Calculated properties

According to PBEsol+DMFT at 600 K with a fixed double counting, Nb5Te4 [I4/m] has a magnetic ions' share of the states at the poorer edge of the gap by DMFT, taken as 0 if there is no gap or a wide band sets it of 0.00 %. According to PBEsol+DMFT at 600 K, MnVN [P4/nmm] (double counting: following, bands: pbesol, kelvin: 600) has a magnetic ions' share of the states at the poorer edge of the gap by DMFT, taken as 0 if there is no gap or a wide band sets it of 0.00 %.